DFT results

Ga2Zn3Y (space group #71) was studied in DFT (r2SCAN), where its energy above hull (E_hull) equals 92 meV/atom, its E_coh equals 2.72 eV/atom, its DOS at E_F equals 0.22 per eV per atom, its bare Sommerfeld coefficient equals 3.18 mJ/(mol K²) and its density equals 6.61 g/cm³. Within DFT (r2SCAN), La2RhPdAu (space group P21/m) is found to have an energy above hull (E_hull) of 103 meV/atom, an E_coh of 4.92 eV/atom, a DOS at E_F of 0.71 per eV per atom, a bare Sommerfeld coefficient of 8.35 mJ/(mol K²), a density of 9.26 g/cm³ and an E_form (SOC) of -0.760 eV/atom. Within DFT (r2SCAN), CuPdHf4 (space group #65) is found to have an energy above hull (E_hull) of 6 meV/atom, an E_coh of 5.90 eV/atom, a DOS at E_F of 0.61 per eV per atom, a bare Sommerfeld coefficient of 8.64 mJ/(mol K²), a density of 12.9 g/cm³ and an E_form (SOC) of -0.330 eV/atom. Within DFT (r2SCAN), Ni12Mg2Si7 (space group #174) is found to have an energy above hull (E_hull) of 37 meV/atom, an E_coh of 4.86 eV/atom, a DOS at E_F of 0.46 per eV per atom, a bare Sommerfeld coefficient of 22.9 mJ/(mol K²) and a density of 6.22 g/cm³.